DFT results

Pb2HfTiO6 (lead hafnium titanium oxide) (#225) was studied in PBE+U, where its cell volume equals 538.2 Å³ and its number of formula units Z equals 4.
Within rev-vdW-DF2, AlIn5N5As (#187) is found to have a cell volume V (Z = 1) of 206.6 Å³.